First-principles data

K2AuTeO6 (space group C2/m) was studied in DFT-r2SCAN, where its convex hull distance ΔE_hull equals 81 meV atom⁻¹, its cohesion energy equals 3.49 eV per atom, its Fermi-level density of states equals 0.33 per eV per atom, its γ_band equals 7.8 mJ/(mol K²), its crystal density equals 5.46 g/cc and its ΔHf (incl. SOC) equals -1.052 eV per atom.